Simulation summary

Formula & Symmetry & System & Method & Remark & Result \\
\hline
P63/mmc CrSb(0001) on Fm-3m ZrO2(111) & - & - & r²SCAN+rVV10 & - & d_min (film–substrate) 2.05 Å; interfacial dipole energy 0.10 eV \\
BaMgGe (barium magnesium germanide) & P2₁3 & - & DFT (r2SCAN) & - & CBM effective mass 0.71 m0 \\
RhAs2 & P21/c & at 600 K & DFT (r2SCAN) & - & percentage ratio of third-order to harmonic forces under classical thermal sampling 18; 4ph percentage of the scattering rate of heat-carrying modes 8; coherence contribution to lattice thermal conductivity in percent 1 \\
Ba₈Y₄CuW₃O₂₄ & I4/mmm & - & hybrid DFT (HSE06) & - & high-frequency relative permittivity 4.24; refraction index 2.06; birefringence Δn 0.017; reflectivity below the band gap 0.120; electronic polarizability volume 74.2 Å³ per formula unit \\
CuMgO₂ (copper magnesium oxide) & Cmme & - & hybrid DFT (HSE06) & - & high-frequency relative permittivity 4.70; refraction index 2.17; birefringence Δn 0.237; reflectivity below the band gap 0.136; electronic polarizability volume 4.97 Å³ per formula unit \\
ordered YZnGe₀.₅Si₀.₅ & Pmmn & - & DFT (r2SCAN) & - & color coordinate L* 76; CIE a* -3; yellowness (b*) 8; C* (CIELAB color) 8 \\
sulvanite copper niobium selenide & - & at 300 kelvin & DFT (r2SCAN) & - & lattice contribution to the thermal conductivity 5.6 W/(m·K); isotopically pure κph 5.7 W/(m·K); polycrystalline lattice thermal conductivity (100 nm grain size) 2.8 W/(m·K); lattice thermal diffusivity (D_lat) 3.3 mm²/s; isochoric heat capacity per unit volume 1.72 MJ/(m³ K); anharmonic phonon line width in % of frequency (heat-capacity-weighted average) 1.6 \\
Ti-Fe-Ni compound TiFeNi₁₄ & P4/mmm & (101)-oriented surface & DFT (r2SCAN) & - & surface energy γ 2.18 J m-2 \\
Ca2NiAtO6 & P21/c & - & r²SCAN+U & - & ΔHf -1.81 eV per atom \\
ferroelectric strontium bismuth tantalum oxide & - & - & DFT (r2SCAN) & - & maximum polar-mode LO frequency ωLO 922 cm^-1 \\
CrRhP & Pnma & - & DFT (r2SCAN) & - & normalized volume derivative of the magnetic moment, (V/M)(dM/dV) 0.80; K 179 GPa \\
zircon-type hafnium(IV) silicate & - & P_Si-Y_Hf pair & hybrid DFT (HSE06) & some electrons of P_Si–Y_Hf(-4) may be the host's own; P_Si–Y_Hf(-4) may not be converged & metastable E(3-/4-) - E_VBM 6.15 eV; metastable E_CBM - E(3-/4-) 1.09 eV \\